First-principles data

## SnRbCsCl4 (space group I4mm)
r²SCAN+rVV10 results
cell volume (14 atoms): 503.7 Å³